When HgSb₂I₆ (space group #162) is calculated with r²SCAN+rVV10, the n(Hg 5d) per atom summed over filled states is 10, the DOS-weighted average of E − E_VBM over occupied Hg 5d states is -5.56 eV, the n(Sb 5s) per atom summed over filled states is 2.0, the DOS-weighted average of E − E_VBM over occupied Sb 5s states is -9.27 eV, the n(Sb 5p) per atom summed over filled states is 2.4 and the n(I 5p) per atom summed over filled states is 5.2. When Ca₂NiSn₃ (space group #8) is calculated with r²SCAN, the n(Ni 3d) per atom summed over filled states is 9.0, the barycentre of the filled part of the Ni 3d band referenced to the Fermi energy is -1.81 eV, the n(Sn 5s) per atom summed over filled states is 1.6, the barycentre of the filled part of the Sn 5s band referenced to the Fermi energy is -7.57 eV, the n(Sn 5p) per atom summed over filled states is 3.2 and the barycentre of the filled part of the Sn 5p band referenced to the Fermi energy is -2.79 eV.